With r2SCAN+U, we obtain for O4 Pm1 Pu1 (R-3m) a size of the spin moment μ_S per plutonium atom with spin-orbit interaction, neglecting 4f moments of 2.73 μB and a net non-4f spin moment including spin–orbit interaction of 2.90 μB per formula unit.
Calculations on Cu1 Dy2 O14 S2 Te2 (P-1) with DFT-r2SCAN yield a size of the spin moment μ_S per copper atom with spin-orbit interaction, neglecting 4f moments of 0.68 μB.